DFT results

Task: estimate the r2SCAN result for cubic boron arsenide.
Answer: volume of the conventional unit cell (8 atoms) 109.7 Å³ and volume per atom 13.71 Å³